Computed values

[DFT-HSE06] PtTl2Br2Cl2 (space group Pmm2): theoretical band gap = 2.12 eV